Simulation summary

CoMn(PO$_4$)$_2$ (No. 1) was studied in r2SCAN+U, where its conventional cell volume equals 420.1 Å³ and its number of formula units Z equals 3.